Computed values

Formula, Symmetry, Functional, Result
Fe1 Ni1 Rh1, Imm2, DFT-r2SCAN, V_zz at the Rh nucleus 3.11 ×10²¹ V/m²; Rh quadrupolar asymmetry parameter η_Q 0.80
Ag1 Al2 Mg3 Y3, P-62m, DFT-r2SCAN, V_zz at the Ag nucleus 1.05 ×10²¹ V/m²; Ag quadrupolar asymmetry parameter η_Q 0.00; V_zz at the Al nucleus -1.34 ×10²¹ V/m²; Al quadrupolar asymmetry parameter η_Q 0.00; Al quadrupolar coupling constant C_Q (absolute value) 4.76 MHz; highest NQR transition frequency for Al 1.43 MHz
Ca3Pt8Ge, R3m, DFT-r2SCAN, V_zz at the Ge nucleus -9.63 ×10²¹ V/m²; Ge quadrupolar asymmetry parameter η_Q 0.00; Ge quadrupolar coupling constant C_Q (absolute value) 45.7 MHz; highest NQR transition frequency for Ge 7.61 MHz
Br9 Cs3 Er2, R-3c, r²SCAN+rVV10, V_zz at the Cs nucleus -1.45 ×10²¹ V/m²; Cs quadrupolar asymmetry parameter η_Q 0.47; Cs quadrupolar coupling constant C_Q (absolute value) 0.121 MHz; highest NQR transition frequency for Cs 0.025 MHz
Ba2Au6ZnBi, C2/m, DFT-r2SCAN, V_zz at the Ba nucleus -2.61 ×10²¹ V/m²; Ba quadrupolar asymmetry parameter η_Q 0.66; Ba quadrupolar coupling constant C_Q (absolute value) 14.9 MHz; highest NQR transition frequency for Ba 7.96 MHz; V_zz at the Zn nucleus -6.90 ×10²¹ V/m²; Zn quadrupolar asymmetry parameter η_Q 0.76
Au2 Pd3 Zn2, R-3m, DFT-r2SCAN, V_zz at the Zn nucleus 4.16 ×10²¹ V/m²; Zn quadrupolar asymmetry parameter η_Q 0.00; Zn quadrupolar coupling constant C_Q (absolute value) 12.3 MHz; highest NQR transition frequency for Zn 3.68 MHz
spinel manganese thiochromite, -, DFT-r2SCAN, V_zz at the Mn nucleus 0.00 ×10²¹ V/m²; V_zz at the Cr nucleus -0.96 ×10²¹ V/m²; Cr quadrupolar asymmetry parameter η_Q 0.00; Cr quadrupolar coupling constant C_Q (absolute value) 3.50 MHz; highest NQR transition frequency for Cr 1.75 MHz; V_zz at the S nucleus 0.55 ×10²¹ V/m²
Fe1 Ir6 Rh5, Immm, DFT-r2SCAN, V_zz at the Fe nucleus -0.38 ×10²¹ V/m²
Ga1 Pd2 Sr2 Zn1, Ibam, DFT-r2SCAN, V_zz at the Ga nucleus -1.42 ×10²¹ V/m²; Ga quadrupolar asymmetry parameter η_Q 0.24; Ga quadrupolar coupling constant C_Q (absolute value) 5.88 MHz; highest NQR transition frequency for Ga 2.97 MHz
N1 Rh2 Zr6, C2/m, DFT-r2SCAN, V_zz at the Rh nucleus 12.7 ×10²¹ V/m²; Rh quadrupolar asymmetry parameter η_Q 0.50; V_zz at the N nucleus -0.68 ×10²¹ V/m²; N quadrupolar asymmetry parameter η_Q 0.51; N quadrupolar coupling constant C_Q (absolute value) 0.334 MHz; highest NQR transition frequency for N 0.293 MHz
Ag1 Au14 Cu1, Amm2, DFT-r2SCAN, V_zz at the Cu nucleus 0.98 ×10²¹ V/m²; Cu quadrupolar asymmetry parameter η_Q 0.39; Cu quadrupolar coupling constant C_Q (absolute value) 5.24 MHz; highest NQR transition frequency for Cu 2.69 MHz; V_zz at the Ag nucleus 2.65 ×10²¹ V/m²; Ag quadrupolar asymmetry parameter η_Q 0.30
Cr2 Pu1 Se6 Tl3, C2/m, r²SCAN+rVV10, V_zz at the Cr nucleus 0.70 ×10²¹ V/m²; Cr quadrupolar asymmetry parameter η_Q 0.92; Cr quadrupolar coupling constant C_Q (absolute value) 2.55 MHz; highest NQR transition frequency for Cr 1.44 MHz
Ag1 F6 Ga1 Mg1, P-31c, DFT-r2SCAN, V_zz at the Ag nucleus -1.45 ×10²¹ V/m²; Ag quadrupolar asymmetry parameter η_Q 0.00; V_zz at the Mg nucleus 0.64 ×10²¹ V/m²; Mg quadrupolar asymmetry parameter η_Q 0.00; Mg quadrupolar coupling constant C_Q (absolute value) 3.06 MHz; highest NQR transition frequency for Mg 0.919 MHz
NaBiF4 (sodium bismuth tetrafluoride), P4/mmm, DFT-r2SCAN, V_zz at the Na nucleus -0.065 ×10²¹ V/m²; Na quadrupolar asymmetry parameter η_Q 0.00; Na quadrupolar coupling constant C_Q (absolute value) 0.164 MHz; highest NQR transition frequency for Na 0.082 MHz; V_zz at the Bi nucleus 6.65 ×10²¹ V/m²; Bi quadrupolar asymmetry parameter η_Q 0.00
ordered Ba0.75Sr0.25In, P4/mmm, DFT-r2SCAN, V_zz at the Sr nucleus 2.02 ×10²¹ V/m²; Sr quadrupolar asymmetry parameter η_Q 0.00; Sr quadrupolar coupling constant C_Q (absolute value) 14.9 MHz; highest NQR transition frequency for Sr 2.49 MHz
K2 Na2 O13 Sm4 Ta2, C2/c, DFT-r2SCAN, V_zz at the K nucleus 1.35 ×10²¹ V/m²; K quadrupolar asymmetry parameter η_Q 0.74; K quadrupolar coupling constant C_Q (absolute value) 1.96 MHz; highest NQR transition frequency for K 1.07 MHz; V_zz at the Na nucleus 0.65 ×10²¹ V/m²; Na quadrupolar asymmetry parameter η_Q 0.18